[r²SCAN+rVV10] BiDyNa2Se4 (#10): Bader volume averaged over Na sites = 9.6 Å3, Bader volume averaged over Dy sites = 16.5 Å3, Bader volume averaged over Bi sites = 22.9 Å3, Bader volume averaged over Se sites = 36.8 Å3
[r²SCAN with HSE06 band edges] AsCaCu (#194), Co(Cu), optimal growth conditions for forming the defect (remark: further charges may be stable): ΔHf (EF = E_VBM + Eg/2) = 0.53 eV
[r2SCAN meta-GGA] Ca2Cu5N3 (Pmm2): site magnetic moment (max.) = 0.25 μB, net magnetization = 0.01 T, spin polarization ratio at the Fermi energy (absolute value) = 3 %
[r²SCAN+rVV10] Br9C2Pr5 (#14) (remark: 4f levels left out): energy above the hull (EAH) = 4 meV per atom, ρ = 5.02 g/cm^3
[r2SCAN meta-GGA] Ni5SiSn (#123): PDOS(EF) of nickel 3d orbitals per eV per atom of Ni = 0.17, PDOS(EF) of tin 5s orbitals per eV per atom of Sn = 0.038, PDOS(EF) of tin 5p orbitals per eV per atom of Sn = 0.15, PDOS(EF) of silicon 3p orbitals per eV per atom of Si = 0.096
[r²SCAN+U] Co2F3O (#12): electron band mass = 8.00 mₑ
[r²SCAN+rVV10] C6H16N2O7P2Zn (#2): effective mass of holes at an angle of 13° to [1−10] = 2.6 mₑ, hole effective mass at 15° from the c axis = 5.7 mₑ, effective mass of holes at an angle of 14° to [11−1] = 8.7 mₑ
[r2SCAN meta-GGA] HfIn2Pd9 (#123) (remark: metallic, and in good metals electrons carry most of the heat): bulk/shear modulus ratio = 2.94, P-wave velocity VP = 4.54 km/s, vt = 2.20 km/s, average sound velocity = 2.47 km/s, T_Debye = 292 K, minimum phonon thermal conductivity = 0.78 W/(m·K)
[LDA+U] F6MgMnRb2 (#123), ε_biax = +1.5% in the (001) plane (remark: not the ground state): max. atomic spin moment ms = 4.549 μB
[HSE06 hybrid DFT] Mo3PtRh2 (#156): formation energy per atom = 0.00 eV atom⁻¹
[r2SCAN meta-GGA] Cu6MnSe8W (#115): resistivity × MFP, worst axis = 260 ×10⁻¹⁶ Ω m², spin polarisation of the current = 100 %
[r2SCAN meta-GGA] Co2Ge2Tb (#139): density of electronic states at εF = 0.49 per eV per atom
[r2SCAN meta-GGA] RuSi2 (#64), calculated at 600 K: lattice thermal conductivity (kL) = 9.6 W/(m·K), isotope-pure lattice thermal conductivity (LTC) = 9.8 W/(m·K), lattice thermal conductivity of a polycrystal with 100 nm grains = 6.9 W/(m·K), lattice thermal diffusivity = 3.4 mm²/s, isochoric volumetric heat capacity = 2.84 MJ/(m³ K), heat-capacity-weighted anharmonic linewidth (% of frequency) = 0.86
[PBE0] CsLiS (#129): calculated Eg = 4.25 eV
[r²SCAN+rVV10] orthorhombic PdSi(011)/orthorhombic BeSiN2(100) interface: shortest interfacial contact distance = 1.78 angstrom, interface dipole potential step ΔV = 0.24 eV
[r2SCAN meta-GGA] B2DyOs (#62): quadrupole asymmetry parameter for boron = 0.91, B quadrupolar coupling constant CQ (absolute value) = 0.341 MHz, highest pure quadrupole resonance frequency of boron = 0.193 MHz